Calculated properties

[LDA] NaZnAsO4 (I-4): volume of the unit cell (14 atoms) = 200.4 Å³